Calculations on the (010) surface plane of Ca2 Mg1 S3 (#71) (13.8 Å film) with HSE yield a calculated electronic band gap of 3.8 eV.
With HSE, we obtain for the (10-10) surface plane of Co5 Fe1 (#164) (10.2 Å film) a calculated electronic band gap of 0.0 eV.